[MACE-MPA-0 (machine-learned potential)] CGaSc₂Ti in P4/mmm, no. 123: atomic volume = 16.7 Å³ per atom
[r2SCAN meta-GGA] Br₂CN₂Sr₂ in C2/m, no. 12: C 2p electron count per atom (filled states) = 1.9, VBM-referenced center of mass of the occupied C 2p partial DOS = -4.26 eV, N 2p electron count per atom (filled states) = 4.1, VBM-referenced center of mass of the occupied N 2p partial DOS = -2.45 eV, Br 4p electron count per atom (filled states) = 5.8, VBM-referenced center of mass of the occupied Br 4p partial DOS = -1.87 eV
[r2SCAN meta-GGA] Ba₃Cu₂Sn₇ in Cmmm, no. 65: imaginary part of the interband dielectric function at 0.5 eV = 87, imaginary part of the interband dielectric function at 0.75 eV = 55, imaginary part of the interband dielectric function at 1 eV = 36, imaginary part of the interband dielectric function at 1.25 eV = 29, imaginary part of the interband dielectric function at 1.5 eV = 23, imaginary part of the interband dielectric function at 2 eV = 16
[r2SCAN meta-GGA] VFeB4 in P6/mmm: log-log slope of magnetic moment versus volume = 3.09, bulk modulus −V(∂P/∂V) = 207 GPa
[r2SCAN meta-GGA] Nb₃Pt₂Ti₃ in R32, no. 155: bulk elastic modulus = 197 GPa
[r2SCAN+U] Y₃Fe₄CmO₁₂ in Pm, no. 6: atomic volume = 11.4 Å³ per atom
[r2SCAN meta-GGA] IrMoTi₂ in P4/mmm, no. 123: (ρλ)_max (worst transport axis) = 11.5 ×10⁻¹⁶ Ω m²
[r2SCAN+rVV10] C₃₂H₂₈N₄NiO₈ in P-1, no. 2: electric field gradient (EFG) Vzz at nickel nuclei = -3.66 ×10²¹ V/m², asymmetry parameter of the electric field gradient at Ni = 0.53, magnitude of the Ni quadrupole coupling constant = 14.3 MHz, highest-frequency Ni NQR line = 7.49 MHz
[r2SCAN meta-GGA] CaCoP in P2₁3, no. 198: E_form = -0.80 eV/atom
[r2SCAN+U] CrF₆NaPb in P-31c, no. 163: F 2p electron count per atom (filled states) = 5.6, VBM-referenced center of mass of the occupied F 2p partial DOS = -3.69 eV
[r2SCAN+rVV10] In₇Ir₉S₂₄ in C2/m, no. 12, no spin: E_form = -0.60 eV/atom
[r2SCAN meta-GGA] Au₂Sr₃ in R-3, no. 148, (11-26) facet, terminated by Sr₂Au over Sr: isotropic surface stress f (tensile positive) = 0.5 N/m
[r2SCAN meta-GGA] EuH₄Zn in Pnma, no. 62: me* along b = 1.0 m_e, effective mass of electrons along the crystallographic c axis = 1.0 m_e, electron effective mass me* along the a direction = 1.4 m_e
[SevenNet-l3i5 (machine-learned potential)] Ag₂CdPbS₂Se₂ in Fmm2, no. 42: lowest q = 0 optical phonon frequency ν_opt (minus sign if imaginary) = 33.24 cm^-1
[r2SCAN+SOC] O₆ScY₃ in R-3, no. 148, holes in the valence band (remark: The holes are so heavy that they may hop rather than move in bands, which the calculation assumes): maximum PF/τ at 300 K = 13 ×10¹⁰ W/(m K² s), maximum PF/τ at 600 K = 14 ×10¹⁰ W/(m K² s), maximum PF/τ at 900 K = 14 ×10¹⁰ W/(m K² s)
[r2SCAN+D3] amorphous Ge20As7Se73 (remark: a learned potential made the glass): calculated bandgap energy with band tails omitted = 1.736 eV
[r2SCAN+rVV10] PuF₅ (plutonium(V) fluoride) in I4/m, no. 87 (remark: without LO-TO splitting): highest Γ-point phonon frequency = 589 cm^-1
[r2SCAN shifted to the HSE06 gap] Sc₂O₃ (scandium(III) oxide) in R-3c, no. 167: photon energy at which the direct absorption coefficient reaches 1 μm⁻¹ = 6.18 eV, calculated absorption onset relative to the band gap = 0.15 eV, photon energy at which the direct absorption coefficient reaches 10 μm⁻¹ = 6.25 eV, direct contribution to the absorption coefficient at 589 nm = 0.00 per μm, η_max of an ideal 0.5 μm thick solar cell (direct transitions only) = 0.0 %
[r2SCAN meta-GGA] Pd₂TaZn in P4/mmm, no. 123: Ta 5d PDOS at EF (states/eV/Ta atom) = 0.94, Pd 4d PDOS at EF (states/eV/Pd atom) = 0.26, Zn 3d PDOS at EF (states/eV/Zn atom) = 0.006
[r2SCAN meta-GGA] Ca₂CuMnSi₂Zn₂ in Pmmn, no. 59: magnetic moment = 0.00 μ_B/atom
[r2SCAN and r2SCAN+rVV10] In₂S₂Se in I4₁md, no. 109: ordinary refractive index = 2.208, refractive index for light polarized along the c axis = 2.152
[r2SCAN meta-GGA] CaPd₂Sc₂ in P4/mbm, no. 127: volume-normalised absorption cross-section of a small spherical particle in water over 400–700 nm = 26 μm²/μm³, volume-normalised absorption cross-section of a small spherical particle in water over 700–1350 nm = 7.4 μm²/μm³
[r2SCAN meta-GGA] BaP2O6 in P21/c, (001) surface, ending in O over P: surface relaxation Δz of the outer O atoms (relative to the slab center, outward positive) = -0.03 Å
[r2SCAN+rVV10] MgTe₂Zn in R3m, no. 160: bulk elastic modulus = 44 GPa
[r2SCAN meta-GGA] Al₆B₄Cu₂O₁₇ in Cm, no. 8: energy above hull (E_hull) = 15 meV atom⁻¹, atomisation energy per atom = 6.24 eV/atom, crystallographic density Dx = 3.16 g/cc
[r2SCAN with HSE06 band edges] AlLa₃S₇Zn in P6₃, no. 173, Al antisite on the Zn site: (+1/0) donor level above the valence band = 2.24 eV, (+1/0) donor level below the conduction band = 1.07 eV, (0/−1) acceptor level above the valence band = 2.61 eV, (0/−1) acceptor level below the conduction band = 0.70 eV
[r2SCAN+rVV10] 60La₂O₃–40MgO glass (mol%) (remark: a learned potential made the glass; this method failed its lab check; its conductivities tend to be low): harmonic (Allen-Feldman) thermal conductivity at 100 K = 0.420 W/(m·K), harmonic (Allen-Feldman) thermal conductivity at 150 K = 0.559 W/(m·K), harmonic (Allen-Feldman) thermal conductivity at 200 K = 0.649 W/(m·K), harmonic (Allen-Feldman) thermal conductivity at 250 K = 0.708 W/(m·K), harmonic (Allen-Feldman) thermal conductivity at 400 K = 0.792 W/(m·K), harmonic (Allen-Feldman) thermal conductivity at 500 K = 0.816 W/(m·K)
[HSE06 hybrid DFT] Gd₃InO₆ in Cmc2₁, no. 36: high-frequency relative permittivity = 4.01, refraction index = 2.00, optical birefringence = 0.070, below-gap reflectance = 0.111, electronic polarizability = 17.2 Å³ per formula unit
[r2SCAN and r2SCAN+rVV10] C₂H₃InO₅ in I-42d, no. 122: largest component of the Pockels tensor = 0.23 pm/V, (n³r)_max = 0.99 pm/V, maximum n³r/ε with ε along the applied field = 0.18 pm/V
[HSE06+SOC] CuMo2SbO8 in C2/c, holes (remark: The holes are so heavy that they may hop rather than move in bands, which the calculation assumes): Seebeck coefficient at 900 K and a carrier concentration of 1e+18 cm⁻³ = 405 μV/K, Seebeck coefficient at 900 K and a carrier concentration of 1e+19 cm⁻³ = 614 μV/K, Seebeck coefficient at 900 K and a carrier concentration of 1e+20 cm⁻³ = 420 μV/K, Seebeck coefficient at 900 K and a carrier concentration of 1e+21 cm⁻³ = 218 μV/K
[r2SCAN meta-GGA] AlCuNi₆ in P4/mmm, no. 123: E_form = -0.17 eV/atom
[HSE06 hybrid DFT] Nb₅TaW₂ in I4/mmm, no. 139, (100) facet, 9.1 Å film: E_vac − EF = 4.65 eV